First-principles data

Calculations on chalcopyrite silver indium telluride with DFT-r2SCAN yield a density of 5.82 g/cc and a crystal binding energy relative to isolated atoms of 2.83 eV/atom. In experiments on it, the density is 6.12 g/cm³ (chalcopyrite, X-ray) and the cohesive energy is 2.68 eV per atom (heat of atomization).
With DFT-HSE06, we obtain for Zr₃Se (Cmcm) (+3% [010] uniaxial strain) a density of states N(E) averaged over approximately EF ± 0.2 eV of 0.460 states/eV per atom, a strain energy of 9.627 meV atom⁻¹ and a longitudinal stress in uniaxial tension (+) or compression (−) of 4.822 GPa.
With DFT-r2SCAN, we obtain for bismuth pyrotitanate (C2/m) an ωLO,max of 871 cm⁻¹.
Calculations on CsBrF₂ (P6₃/mmc) (constrained to the CsIF₂ lattice) with BLYP yield a K0 of 9 GPa.
Calculations on Pt₄Cu₃Zn (I4/mmm) with DFT-r2SCAN yield a volume-normalised absorption cross-section of a small spherical particle in water over 400–700 nm of 18 μm²/μm³ and a volume-normalised absorption cross-section of a small spherical particle in water over 700–1350 nm of 4.2 μm²/μm³.
Calculations on cadmium metaborate (I4/m) (-3.6% [001] uniaxial strain) with DD-RSH-CAM yield a computed direct band gap of 7.038 eV.
With DFT-r2SCAN, we obtain for CaZn₁₀Al₂ (Fmmm) a K0 of 81 GPa.
With r2SCAN+rVV10, we obtain for Hg4CdTe5 (Ima2) a shear modulus of elasticity of 8 GPa and an elastic modulus (E) of 21 GPa. As measured, Hg0.8Cd0.2Te (alloy, F-43m) has a Young's modulus of 48.1 GPa (single crystal, (111) face, Bridgman-grown).
Calculations on calcium silicon nitride (P2₁/c) with DFT-r2SCAN yield a C11 of 161 GPa, a C12 of 79.5 GPa, a C13 of 73.3 GPa, a C22 of 189 GPa, a C23 of 132 GPa and a C33 of 191 GPa.
With PBEsol+D3(BJ), we obtain for As substituting for Sn in GeSi₃C₃Sn (Pm) (sublattice concentration 1/4) a density of states N(E) averaged over approximately EF ± 0.4 eV of 0.085 states/eV per atom.
Calculations on MgAu2GeS2Se2 (C2) with DFT-r2SCAN yield an atomic volume of 25 A^3/atom.
With DFT-r2SCAN, we obtain for Sr₂AgO₃ (Cmcm) a computed Kane energy EP of the lowest direct interband transition of 0.52 eV.
With r2SCAN+rVV10, we obtain for Sb₂Te₃(0001) with a Ta₂Si(112) overlayer (remark: this method failed a lab check: work of separation) a work of separation (WoS) of 2.01 J m⁻².
With r2SCAN+U, we obtain for BaTb2NiO5 (Immm) an a-axis hole effective mass of 0.72 m0, a hole mass parallel to the c-axis of 3.2 m0 and a hole effective mass along b of 8.1 m0.
With PBEsol+SOC, we obtain for V₄AuGaC₂ (P6̄m2) a plasma energy ħω_p along a of 3.8 eV and a ħω_p,c of 2.1 eV.
Calculations on CaP₂N₄ (Cc) with DFT-r2SCAN yield a B/G of 1.70, a longitudinal speed of sound of 8.18 km s⁻¹, a transverse sound velocity of 4.70 km s⁻¹, an average elastic wave velocity vm of 5.22 km s⁻¹, a θ_Debye of 686 K and a minimum phonon thermal conductivity of 1.9 W m-1 K-1.
Calculations on Ni₆Zn₂B (Fm3̄m) with DFT-r2SCAN yield a K0 of 197 GPa.
Calculations on NaGaCr₂O₈ (C2/m) with DFT-r2SCAN yield a root-mean-square displacement of Na along one axis at 0 K of 0.072 Å, a root-mean-square displacement of Ga along one axis at 0 K of 0.040 Å, a root-mean-square displacement of Cr along one axis at 0 K of 0.040 Å and a root-mean-square displacement of O along one axis at 0 K of 0.064 Å.
Calculations on melt-quenched amorphous Ge₂₀Sb₂₀Si₁₄Te₄₆ with r2SCAN+rVV10 (remark: a learned potential made the glass) yield a density of 5.215 g/cc, an elastic modulus (E) of 24.485 GPa, a mean coordination number of 2.920, an average bond distance of 2.672 Å and an energy of formation ΔEf of 0.061 eV/atom.
With r2SCAN+U and HSE06, we obtain for YMn₃(BO₃)₄ (R3) (remark: signs depend on the cell's orientation) a piezoelectric strain coefficient d11 of 3.7 pC/N, a piezoelectric strain coefficient d14 of -0.6 pC/N, a piezoelectric strain coefficient d15 of -2.6 pC/N, a piezoelectric strain coefficient d22 of 0.8 pC/N, a piezoelectric strain coefficient d31 of 0.3 pC/N and a piezoelectric strain coefficient d33 of 0.7 pC/N.
With DFT-r2SCAN, we obtain for NaBaP₃O₉ (P2₁2₁2₁) a B/G of 1.59, a longitudinal speed of sound of 4.61 km s⁻¹, a transverse sound velocity of 2.69 km s⁻¹, an average elastic wave velocity vm of 2.99 km s⁻¹, a θ_Debye of 368 K and a minimum phonon thermal conductivity of 0.95 W m-1 K-1.
With DFT-r2SCAN, we obtain for MgRhAl₅ (P4/mmm) a worst-axis resistivity scaling figure of merit ρ0 × λ of 15.3 ×10⁻¹⁶ Ω m².
With r2SCAN+rVV10 with HSE06 band edges, we obtain for Si vacancy in InSiTe (R-3m) (remark: further charges may be stable) a zero-phonon line for electron capture in charge state -1 of 0.52 eV, a relaxation energy for electron capture in charge state -1 of 0.11 eV, a mean phonon energy ħω for electron capture at q = -1 of 20 meV, a lower bound on the Huang–Rhys factor S for electron capture in charge state -1 of 5.5, a classical activation energy for non-radiative electron capture by a centre of charge -1 of 0.39 eV and a PL peak position for radiative electron capture by the -1 charge state of 0.41 eV.
With DFT-r2SCAN, we obtain for Hf₆PdSe₂ (P6̄2m) a N(EF) of 0.47 per eV per atom.